Simulation summary

MnCrAsO6 (space group P42nm) by DFT-HSE06 => high-frequency dielectric constant ε∞ 5.79, refraction index 2.41, optical birefringence 0.200, optical reflectivity at photon energies below Eg 0.170, electronic polarizability 12.4 Å³ per formula unit
C26H34Ag2N10O6 (space group P-1) by r2SCAN+rVV10 => me* at 9° from a 2.8 m_e, me* (13° from [001]) 29 m_e
amorphous tin zinc indium oxide (Zn/(Sn+Zn+In) = 0.26, In/(Sn+Zn+In) = 0.11) by r2SCAN+rVV10 (remark: a learned potential made the glass) => ρ 6.47 g/cm³
MoV2O6 (space group P4_2/mnm) by r2SCAN+U => atomic volume 10.4 Å³/atom
Mg2Sc6C (space group Fm-3m) by DFT-r2SCAN => wavelength of the reflectance dip 520 nm, dip reflectance 39 %
film of cubic LaRu2(110) on cubic SiGe(110) by r2SCAN+rVV10 (remark: this method failed a lab check: work of separation) => work of separation 3.62 J/m²
AgAsS (space group Pnma) by DFT-r2SCAN => compression modulus 53 GPa
Ba4As2ICl (space group P2/m) by r2SCAN+rVV10 => effective mass mn* for electrons 13° away from [101] 0.45 m_e, electron effective mass along the b axis 0.46 m_e, effective mass mn* for electrons 14° away from [10−1] 0.51 m_e